First-principles data

LDA predicts that rhombohedral graphite (C) (R-3m) has a cell volume V (hexagonal axes, 6 atoms) of 50.19 Å³ and a volume per atom of 8.365 Å³.
r2SCAN+rVV10 gives CoLaSb$_2$ (P4/nmm) a cell volume V (Z = 2) of 194.7 Å³ and a volume per atom of 24.33 Å³.
r2SCAN+rVV10 gives Al$_2$Mg$_3$S$_6$ (R3) a cell volume V (hexagonal axes, Z = 3) of 749.8 Å³ and a volume per atom of 22.72 Å³.
r2SCAN+rVV10 predicts that TlLu2CuS4 (R3m) has a cell volume V (hexagonal axes, 24 atoms) of 523.7 Å³.
PBE+D3(BJ) gives Ta4Se7S (Cm) a cell volume V of 508.1 Å³ and a number of formula units Z of 2.
r2SCAN predicts that Al2TeO6 (Pbcn) has a cell volume V of 341.3 Å³ and a number of atoms in the cell of 36.
r2SCAN predicts that Sc2Nb3Si4 (Pnma) has a cell volume V (36 atoms) of 605.2 Å³.
r2SCAN gives dihafnium silicide (P-62m) a cell volume V of 169.7 Å³ and a number of formula units Z of 3.
PBEsol predicts that BrIP$_2$Sr$_4$ (R-3m) has a cell volume V (hexagonal axes, 24 atoms) of 767.8 Å³.
PBE gives AsCsMg (P4/nmm) a cell volume V of 193.7 Å³ and a number of atoms in the cell of 6.
PBEsol gives BaClO$_2$Sb (Cmcm) a cell volume V (Z = 4) of 405.9 Å³.
r2SCAN+D3(BJ) predicts that zinc telluride has a cell volume V (Z = 4) of 221.8 Å³.